Formula	Space group	Theory	Remark	Result
Sc4Gd	No. 139	DFT (r2SCAN)	-	net moment 0.00 μB per formula unit
Ca2MnBiO6	C2/m	hybrid DFT (HSE06)	not the ground state	net magnetic moment 3.74 μB/formula unit